r²SCAN+rVV10 with HSE06 band edges predicts that the hexagonal BeO(11-20)/half-Heusler YPtSb(110) interface has a valence offset (film less substrate) of -5.22 eV and a conduction offset (film less substrate) of 3.73 eV. r²SCAN+rVV10 with HSE06 band edges gives the cubic PbSe(111)/trigonal SrZn2As2(0001) interface a valence offset (film less substrate) of 0.26 eV. r²SCAN+rVV10 predicts that F-43m CdS(100) on P-4m2 AlInAs2(001) [zincblende (100)], fit 4 (remark: not checked against measurements) has a valence offset (film less substrate) of -0.88 eV and a conduction offset (film less substrate) of -0.50 eV. r²SCAN+rVV10 with HSE06 band edges predicts that the tetragonal InGaAs2(112) [zincblende (110)]/tetragonal CuGaTe2(110) interface, fit 2 (remark: not checked against measurements) has a valence offset (film less substrate) of -0.14 eV and a conduction offset (film less substrate) of -0.78 eV. r²SCAN+rVV10 with HSE06 band edges predicts that the orthorhombic CsCuO(110)/half-Heusler YNiSb(110) interface has a valence offset (film less substrate) of -1.50 eV and a conduction offset (film less substrate) of 0.290 eV. r²SCAN+rVV10 with HSE06 band edges predicts that the cubic GaSb(100)/tetragonal Ba3TiS5(001) interface has a valence offset (film less substrate) of 1.00 eV and a conduction offset (film less substrate) of -0.587 eV. r²SCAN+rVV10 with HSE06 band edges gives Ia-3 Y2O3(110) on F-43m ZnTe(110) a valence offset (film less substrate) of -1.63 eV and a conduction offset (film less substrate) of 2.02 eV. r²SCAN+rVV10 with HSE06 band edges predicts that the cubic Si(111)/anosovite-type Ta3N5(001) interface has a valence offset (film less substrate) of 1.14 eV and a conduction offset (film less substrate) of 0.02 eV. r²SCAN+rVV10 with HSE06 band edges gives Fm-3m BaS(100) on R-3m RbNdSe2(10-14) (remark: 4f levels left out) a valence offset (film less substrate) of -0.800 eV and a conduction offset (film less substrate) of -0.243 eV. r²SCAN+rVV10 with HSE06 band edges gives the monoclinic ZrS3(001)/rhombohedral RbSmSe2(10-14) interface (remark: 4f levels left out) a valence offset (film less substrate) of -1.72 eV and a conduction offset (film less substrate) of -2.27 eV. r²SCAN+rVV10 with HSE06 band edges predicts that the cubic AlAs(110)/rhombohedral AlF3(10-14) interface has a valence offset (film less substrate) of 6.95 eV and a conduction offset (film less substrate) of -1.82 eV. r²SCAN+rVV10 with HSE06 band edges gives the orthorhombic CsS(010)/tetragonal ZnCN2(110) interface a valence offset (film less substrate) of 3.11 eV and a conduction offset (film less substrate) of 0.89 eV. r²SCAN+rVV10 with HSE06 band edges predicts that Pbam Pb3O4(100) on R-3m YOF(0001) has a valence offset (film less substrate) of 0.83 eV and a conduction offset (film less substrate) of -4.09 eV. r²SCAN+rVV10 with HSE06 band edges gives the tetragonal CaO2(001)/monoclinic La2SiO5(100) interface a valence offset (film less substrate) of 0.412 eV. r²SCAN+rVV10 with HSE06 band edges predicts that the tetragonal AcOBr(001)/monoclinic Ga2O3(100) interface has a valence offset (film less substrate) of 0.247 eV and a conduction offset (film less substrate) of 1.26 eV. r²SCAN+rVV10 with HSE06 band edges predicts that Cmc21 Si2N2O(010) on Pbcn AlTaO4(010) has a valence offset (film less substrate) of 1.49 eV and a conduction offset (film less substrate) of 3.16 eV. r²SCAN+rVV10 with HSE06 band edges gives the cubic PtP2(110)/tetragonal ScVO4(101) interface a valence offset (film less substrate) of 2.64 eV and a conduction offset (film less substrate) of 0.259 eV. r²SCAN+rVV10 with HSE06 band edges predicts that Fm-3m Li2S(110) on Pa-3 PtP2(110) has a valence offset (film less substrate) of -1.64 eV and a conduction offset (film less substrate) of 0.923 eV. r²SCAN+rVV10 with HSE06 band edges predicts that the orthorhombic LaLuO3(100)/orthorhombic LaInO3(100) interface has a valence offset (film less substrate) of -0.156 eV and a conduction offset (film less substrate) of 2.05 eV. r²SCAN+rVV10 with HSE06 band edges predicts that the orthorhombic MoO3(100)/orthorhombic BiInO3(110) interface has a valence offset (film less substrate) of -1.57 eV and a conduction offset (film less substrate) of -2.20 eV. r²SCAN+rVV10 with HSE06 band edges gives the hexagonal BN(0001)/half-Heusler ZrCoBi(110) interface a valence offset (film less substrate) of -2.85 eV and a conduction offset (film less substrate) of 1.38 eV. r²SCAN+rVV10 with HSE06 band edges predicts that R3m GeTe(11-20) on F-43m InP(100) has a valence offset (film less substrate) of 0.803 eV. r²SCAN+rVV10 with HSE06 band edges gives F-43m ScAuSn(110) on Fm-3m SnTe(110) a valence offset (film less substrate) of 0.214 eV and a conduction offset (film less substrate) of 0.115 eV. r²SCAN+rVV10 with HSE06 band edges predicts that the tetragonal AgGaS2(101)/tetragonal SrS2(112) interface has a valence offset (film less substrate) of -0.54 eV and a conduction offset (film less substrate) of -0.65 eV.